First-principles data

compound & space group & theory & remark & enthalpy of formation [eV atom⁻¹] \\
\hline
Bi2Sc2Cs2S & I4/mmm, no. 139 & PET-OMat-S (machine-learned potential) & doubtful: it includes the strain energy of another functional's geometry & -0.94 \\
CrVB2 & P21/m, no. 11 & r2SCAN meta-GGA & - & -0.67 \\
Pd4TiZr2Sb4 & I-42m, no. 121 & r2SCAN meta-GGA & - & -0.77 \\
WSnPtS6 & Cm & rVV10 & - & -0.47 \\